Computed values

1. Cs2PdBr2Cl3 in I4/mmm: HSE06 total spin moment 0.00 μB/formula unit